Calculated properties

Calculations on CaZr2N3 (C2/m) with DFT (r2SCAN) yield a width of the transparency window above the lowest plasmon of 0.74 eV, a hyperbolic window width ΔE of 0.00 eV, a CIELAB chroma C*_ab of 34, a CIE 1976 lightness (L*) of 35, a CIE a* of 14 and a b* of -31.